Q: What does PET-OMat-S (machine-learned potential) give for Hf2Ti3B2C3 (space group Cm, No. 8)?
A: The volume of the conventional unit cell is 235.0 Å³ and the number of formula units Z is 2.

Q: What does PET-OMat-S (machine-learned potential) give for NaCa3Bi2H (space group Immm, No. 71)?
A: The volume of the conventional unit cell (14 atoms) is 380.9 Å³.

Q: What does PBEsol+D3(BJ) give for AgIn2PS2 (space group I-4m2, No. 119)?
A: The volume of the conventional unit cell is 284.0 Å³ and the number of atoms in the cell is 12.

Task: estimate the r2SCAN+D4 result for C16H11IS (space group P1, No. 1).
Answer: volume of the conventional unit cell 332.7 Å³ and number of formula units Z 1

Task: estimate the PBEsol result for thallium monoselenide (space group Fm-3m, No. 225).
Answer: volume of the conventional unit cell 209.5 Å³ and number of formula units Z 4

Task: estimate the MACE-MPA-0 (machine-learned potential) result for Co3NiSi8 (space group Pm-3m).
Answer: volume of the conventional unit cell 156.5 Å³ and number of formula units Z 1

Q: What does r2SCAN give for Cd2PCl (space group R-3m, No. 166)?
A: The volume of the conventional unit cell (hexagonal axes, Z = 3) is 269.5 Å³ and the volume per atom is 22.46 Å³.

Task: estimate the r2SCAN result for Mn4Co3Pt (space group Pmmm, No. 47).
Answer: volume of the conventional unit cell (8 atoms) 99.60 Å³

Task: estimate the PBE+D3(BJ) result for TiPtSe4 (space group C2/m).
Answer: volume of the conventional unit cell (12 atoms) 249.5 Å³

Task: estimate the PBE result for AlB2-type niobium diboride.
Answer: volume of the conventional unit cell 27.74 Å³ and number of formula units Z 1

Q: What does r2SCAN give for Ba2Fe3O6Te (space group Fmm2, No. 42)?
A: The volume of the conventional unit cell (96 atoms) is 2016 Å³.

Q: What does PBEsol give for TiW2Al2 (space group P4/mbm, No. 127)?
A: The volume of the conventional unit cell (10 atoms) is 152.2 Å³.

Q: What does PET-MAD-S 1.6 (machine-learned potential) give for MgSnBr6 (space group P312, No. 149)?
A: The volume of the conventional unit cell (8 atoms) is 226.3 Å³ and the volume per atom is 28.29 Å³.

Task: estimate the PBE result for indium phosphide (space group P6_3/mmc, No. 194).
Answer: volume of the conventional unit cell (4 atoms) 86.24 Å³ and volume per atom 21.56 Å³

Q: What does PBEsol give for rhombohedral bismuth?
A: The volume of the conventional unit cell (hexagonal axes, 6 atoms) is 206.5 Å³.

Q: What does PBE give for beta-cadmium indium selenide (space group I-4, No. 82)?
A: The volume of the conventional unit cell (14 atoms) is 422.0 Å³.